DFT (r2SCAN) predicts that Nb3Pd4C3 [P21/m] has a magnetic moment of 0.00 Bohr magnetons per atom. r2SCAN+rVV10 gives PbMn2Sc2Si [Imma, no. 74] a magnetic moment of 1.24 Bohr magnetons per atom. DFT (LDA) gives 1T-VTe2 a magnetic moment of 0.27 Bohr magnetons per atom. DFT (r2SCAN) predicts that KLa2PtO5 [P4/mbm] has a magnetic moment of 0.00 Bohr magnetons per atom.